Within DFT (r2SCAN), V3NiIr2Ga2Al (Amm2, No. 38) is found to have a states at the Fermi level of 0.44 per eV per atom. Within DFT (r2SCAN), Nb2Mn3Pt (R-3m) is found to have a states at the Fermi level of 0.92 per eV per atom. Zr3NbO (Pm-3m, No. 221) was studied in DFT (r2SCAN), where its states at the Fermi level equals 0.54 per eV per atom. Ti4ZnPN2 (P-6m2, No. 187) was studied in DFT (r2SCAN), where its states at the Fermi level equals 0.38 per eV per atom. Within r2SCAN+rVV10, InTiS2 (P3m1, No. 156) is found to have a states at the Fermi level of 0.52 per eV per atom. Within DFT (r2SCAN), Ni2GaGe2 (Pmmn, No. 59) is found to have a states at the Fermi level of 0.29 per eV per atom. Within r2SCAN+rVV10, Y2ScTe (Amm2, No. 38) is found to have a states at the Fermi level of 0.41 per eV per atom. Within DFT (r2SCAN), Ti2Ta2In (I4/mmm, No. 139) is found to have a states at the Fermi level of 0.91 per eV per atom. Ba3Pt3Zn8 (Immm, No. 71) was studied in DFT (r2SCAN), where its states at the Fermi level equals 0.51 per eV per atom. Within DFT (r2SCAN), LaCo2Zn (R-3m) is found to have a states at the Fermi level of 0.58 per eV per atom. Hf3NbFe2 (P4/mmm, No. 123) was studied in DFT (r2SCAN), where its states at the Fermi level equals 0.58 per eV per atom. Hf2MnFe (P4/mmm, No. 123) was studied in DFT (r2SCAN), where its states at the Fermi level equals 1.11 per eV per atom. Within r2SCAN+U, Ba2FeReO6 (I4/mmm) is found to have a states at the Fermi level of 0.28 per eV per atom. LaPt2Cu (R-3m, No. 166) was studied in DFT (r2SCAN), where its states at the Fermi level equals 0.42 per eV per atom. Within DFT (r2SCAN), MgPtIn (P-62m, No. 189) is found to have a states at the Fermi level of 0.32 per eV per atom. TiV5Ru6 (Immm, No. 71) was studied in DFT (r2SCAN), where its states at the Fermi level equals 0.86 per eV per atom. Within r2SCAN+rVV10, La4BiAsTe2 (P2/m, No. 10) is found to have a states at the Fermi level of 0.47 per eV per atom. Within DFT (r2SCAN), LaNiBN (P4/nmm, No. 129) is found to have a states at the Fermi level of 0.44 per eV per atom. TiNbWZn (P4mm, No. 99) was studied in DFT (r2SCAN), where its states at the Fermi level equals 0.87 per eV per atom. Within DFT (r2SCAN), La2Cu6P3 (P-62m, No. 189) is found to have a states at the Fermi level of 0.45 per eV per atom. TiCoAl2 (P4/mmm) was studied in DFT (r2SCAN), where its states at the Fermi level equals 0.43 per eV per atom. Within DFT (r2SCAN), Ba2ZnSn (Fm-3m, No. 225) is found to have a states at the Fermi level of 0.030 per eV per atom. MgPd2CuH (P4/mmm, No. 123) was studied in DFT (r2SCAN), where its states at the Fermi level equals 0.14 per eV per atom. Within DFT (r2SCAN), Pt2CuIn (P4/mmm, No. 123) is found to have a states at the Fermi level of 0.26 per eV per atom. Within DFT (r2SCAN), AgIrO4 (P-1, No. 2) is found to have a states at the Fermi level of 0.29 per eV per atom. Within DFT (r2SCAN), Au5Ge2Bi2 (C2/m, No. 12) is found to have a states at the Fermi level of 0.31 per eV per atom. Within DFT (r2SCAN), SnV3S6 (P6322, No. 182) is found to have a states at the Fermi level of 0.38 per eV per atom. Within DFT (r2SCAN), La2AgGa3 (P3m1) is found to have a states at the Fermi level of 0.18 per eV per atom. Within DFT (r2SCAN), Hf2PdSi2 (Immm, No. 71) is found to have a states at the Fermi level of 0.47 per eV per atom. Sc6Cu5Ga (Cmmm) was studied in DFT (r2SCAN), where its states at the Fermi level equals 0.61 per eV per atom. Within DFT (r2SCAN), Mo3Cr (Fm-3m, No. 225) is found to have a states at the Fermi level of 0.48 per eV per atom. HfTi3CN3 (Pm-3m, No. 221) was studied in DFT (r2SCAN), where its states at the Fermi level equals 0.36 per eV per atom.